Simulation summary

NaGaMo₂O₈ [C2/c] by DFT-r2SCAN => average QTAIM atomic volume of Na 9.0 Å^3, average QTAIM atomic volume of Ga 6.8 Å^3, average QTAIM atomic volume of Mo 10.9 Å^3, average QTAIM atomic volume of O 16.7 Å^3
B₁₃N₂ [C2/m] by DFT-r2SCAN => average on-site IFC (B) 376 N/m, average on-site IFC (N) 518 N/m
CaNi₂O₃(O₂) [Pmmn] by r²SCAN+U => effective hole mass parallel to a 0.66 m₀, c-axis hole effective mass 17 m₀, b-axis hole mass m_h,b 20 m₀
CsRbCa₂Sb₂ [P4mm], constrained to the CsRbCa₂Bi₂ lattice by DFT-r2SCAN => mean nearest-neighbor separation 3.462 angstrom, average distance from the Sb site to its 4 nearest neighbors 3.197 angstrom